Simulation summary

Crystal & Symmetry & Functional & N_4d(E_F) of Zr in states/(eV·Zr atom) & N_5d(E_F) of Ir in states/(eV·Ir atom) & N_3p(E_F) of Si in states/(eV·Si atom) \\
\hline
IrSiZr₂ & Amm2 & r2SCAN & 0.88 & 0.45 & 0.21 \\